Calculated properties

[r2SCAN+rVV10 with HSE06 band edges] RbNdO₂ (101̄4) with a Mo (110) overlayer, coincidence cell 2 (remark: this method failed a lab check: a barrier's change between two metals on one substrate; 4f levels left out): barrier height ΦBn = 0.965 eV, barrier height ΦBp = 3.82 eV
[r2SCAN+rVV10 with HSE06 band edges] LiBr (100) with a NiSi₂ (110) overlayer (remark: this method failed a lab check: a barrier's change between two metals on one substrate): barrier height ΦBn = 3.28 eV, barrier height ΦBp = 2.85 eV
[r2SCAN with HSE06 band edges] WSi₂ on top of SiGe (110): barrier height ΦBn = 0.711 eV, barrier height ΦBp = 0.323 eV
[r2SCAN+rVV10 with HSE06 band edges] LiZnP (110) with a NbPd₃ (001) overlayer (remark: this method failed a lab check: a barrier's change between two metals on one substrate): barrier height ΦBn = 0.765 eV, barrier height ΦBp = 1.09 eV
[r2SCAN+rVV10 with HSE06 band edges] Ag₂SeO₄ (001) with a VH₂ (111) overlayer (remark: this method failed a lab check: a barrier's change between two metals on one substrate): barrier height ΦBn = 0.15 eV, barrier height ΦBp = 1.88 eV
[r2SCAN+rVV10 with HSE06 band edges] Ca₄As₂O (001) with a Ti₃Al (101̄0) overlayer (remark: this method failed a lab check: a barrier's change between two metals on one substrate): barrier height ΦBn = 0.17 eV, barrier height ΦBp = 1.69 eV
[r2SCAN+rVV10 with HSE06 band edges] YOF (0001) with a Sn (100) overlayer (remark: this method failed a lab check: a barrier's change between two metals on one substrate): barrier height ΦBn = 3.11 eV, barrier height ΦBp = 3.55 eV
[r2SCAN with HSE06 band edges] RuB₂ on top of ZnO (0001) (remark: this method failed its lab check): barrier height ΦBn = -1.38 eV, barrier height ΦBp = 3.88 eV
[r2SCAN+rVV10 with HSE06 band edges] P6/mmm LaCu2(10-11) on Fm-3m NaBr(100) (remark: this method failed a lab check: a barrier's change between two metals on one substrate): barrier height ΦBn = 0.933 eV, barrier height ΦBp = 4.40 eV
[r2SCAN with HSE06 band edges] VZn₃ on top of AlN (0001) (remark: this method failed its lab check): barrier height ΦBn = 2.60 eV, barrier height ΦBp = 3.01 eV
[r2SCAN with HSE06 band edges] Nb3Pt on H-terminated diamond(110) (remark: this method failed its lab check): barrier height ΦBn = 4.82 eV, barrier height ΦBp = 0.48 eV
[r2SCAN+rVV10 with HSE06 band edges] Ni (111)/Sc₂O₃ (110) (bixbyite type) interface: barrier height ΦBn = 2.37 eV
[r2SCAN+rVV10 with HSE06 band edges] CaI₂ (0001) with a Pt (110) overlayer (remark: this method failed a lab check: a barrier's change between two metals on one substrate): barrier height ΦBn = 1.81 eV, barrier height ΦBp = 2.47 eV
[r2SCAN+rVV10 with HSE06 band edges] Cu (110)/monolayer arsenene contact (remark: this method failed a lab check: a barrier's change between two contacts, against spectra): barrier height ΦBn = 0.591 eV, barrier height ΦBp = 1.514 eV
[r2SCAN+rVV10 with HSE06 band edges] AlN (112̄0) with a HfW₂ (110) overlayer (remark: this method failed a lab check: a barrier's change between two metals on one substrate): barrier height ΦBn = 2.51 eV, barrier height ΦBp = 3.14 eV
[r2SCAN with HSE06 band edges] La₃Se₄ on top of c-BN (110) (remark: this method failed its lab check): barrier height ΦBn = 1.90 eV, barrier height ΦBp = 3.88 eV
[r2SCAN with HSE06 band edges] Ho on top of CdZnTe₂ (001) (remark: this method failed a lab check: a barrier's change between two contacts on one III–V crystal; this method failed a lab check: a barrier's change between two nitrides or other such compounds on Si or Ge; 4f levels left out): barrier height ΦBn = 0.0697 eV, barrier height ΦBp = 1.41 eV
[r2SCAN+rVV10 with HSE06 band edges] Ba₂PbO₄ (112) with a Fe₃Al₂Si₄ (001) overlayer (remark: this method failed a lab check: a barrier's change between two metals on one substrate): barrier height ΦBn = -0.16 eV, barrier height ΦBp = 2.57 eV
[r2SCAN+rVV10 with HSE06 band edges] LiTaO₃ (112̄0) with a NbB (111) overlayer (remark: this method failed a lab check: a barrier's change between two metals on one substrate): barrier height ΦBn = 1.46 eV, barrier height ΦBp = 3.79 eV
[r2SCAN+rVV10 with HSE06 band edges] Re (0001)/LiNbO₃ (112̄0) (lithium niobate type) interface: barrier height ΦBn = 1.24 eV
[r2SCAN+rVV10 with HSE06 band edges] La₂O₂Se (011̄1) with an Al (100) overlayer (remark: this method failed a lab check: a barrier's change between two metals on one substrate): barrier height ΦBn = 0.900 eV, barrier height ΦBp = 2.36 eV
[r2SCAN with HSE06 band edges] Rh₂Ge on top of AlP (110) (remark: this method failed a lab check: a barrier's change between two contacts on one III–V crystal; this method failed a lab check: a barrier's change between two nitrides or other such compounds on Si or Ge): barrier height ΦBn = 0.82 eV, barrier height ΦBp = 1.43 eV
[r2SCAN with HSE06 band edges] Y5Sn3 on GaP(001) (remark: this method failed its lab check): barrier height ΦBn = 0.90 eV, barrier height ΦBp = 1.33 eV
[HSE06] CoSi₂/Si(001) contact with the sevenfold interface structure and Te dopant atoms on interfacial Si sites, 1.69×10¹⁴ per cm² (remark: a lone dopant may differ; an idealized interface; the same calculation in r2SCAN failed its lab check): n-type Schottky barrier ΦBn = 0.60 eV, φB,p = 0.55 eV
[r2SCAN+rVV10 with HSE06 band edges] Pm-3m BaMoO3(100) on Pnma SrHfO3(010) (remark: this method failed a lab check: a barrier's change between two metals on one substrate): barrier height ΦBn = 1.96 eV, barrier height ΦBp = 3.78 eV
[r2SCAN+rVV10 with HSE06 band edges] HfTe₂/monolayer MoSSe (Se side down) contact (remark: this method failed a lab check: a barrier's change between two contacts, against spectra): barrier height ΦBn = 1.207 eV, barrier height ΦBp = 0.74 eV
[r2SCAN+rVV10 with HSE06 band edges] Fd-3m MgCu2(111) on Pnma SrCO3(100) (remark: this method failed a lab check: a barrier's change between two metals on one substrate): barrier height ΦBn = 1.62 eV, barrier height ΦBp = 4.78 eV
[r2SCAN+rVV10 with HSE06 band edges] LuTaO₄ (010) with a V₂AlC (0001) overlayer (remark: this method failed a lab check: a barrier's change between two metals on one substrate): barrier height ΦBn = 1.21 eV, barrier height ΦBp = 4.49 eV
[r2SCAN with HSE06 band edges] EuSi₂ on top of GaSb (110) (remark: this method failed a lab check: a barrier's change between two contacts on one III–V crystal; this method failed a lab check: a barrier's change between two nitrides or other such compounds on Si or Ge): barrier height ΦBn = 0.391 eV, barrier height ΦBp = 0.147 eV
[r2SCAN+rVV10 with HSE06 band edges] monolayer MoTe2 on Pb(111) (remark: this method failed a lab check: a barrier's change between two contacts, against spectra): barrier height ΦBn = 0.499 eV, barrier height ΦBp = 0.877 eV
[r2SCAN] antimony replacing germanium or silicon at the interface of C49-TiSi₂(010) on Si₀.₅Ge₀.₅(001), 1.62×10¹⁴ per cm² (remark: a lone dopant may differ; an idealized interface; this method failed its lab check): n-type Schottky barrier ΦBn = 0.47 eV, φB,p = 0.12 eV
[r2SCAN with HSE06 band edges] NiP₃ on top of SiGe (110) (remark: this method failed its lab check): barrier height ΦBn = 0.35 eV, barrier height ΦBp = 0.68 eV